| Formula | Space group | Case | Method | Computed bandgap [eV] |
|---|---|---|---|---|
| SnTeSe | P-3m1 | 2 + 2 superlattice | HSE06+D3(BJ) | 0.0 |
| Zr₄Si₂CN | No. 164 | with the lattice vectors of Ti₄Si₂CN | MS1 | 0.0 |